When monoclinic Br₄F₂Rb₂W (space group C2/m, #12) is calculated with r²SCAN+U+rVV10, the total magnetic moment per atom is 0.00 μB per atom.

When monoclinic calcium metavanadate (space group C2/c, #15) is calculated with HSE06, the lattice parameter a is 10.59 Å, the length of lattice vector b is 9.888 Å, the unit-cell parameter c is 5.909 Å, the D_calc is 2.712 g cm⁻³, the average nearest-neighbor distance is 1.739 Å and the lattice parameter β (conventional cell) is 109.6 deg.

We ran HSE06 on CoCu2Al (space group Pmmm) and found that its calculated band gap Eg is 0.00 eV.

We ran r2SCAN on hexagonal Al₃Ge₂Mg₃Pd (space group P-62m, #189) and found that its Pd–Al nearest-neighbor distance is 2.59 Å, its Al–Ge nearest-neighbor distance is 2.60 Å and its Mg–Pd nearest-neighbor distance is 2.72 Å.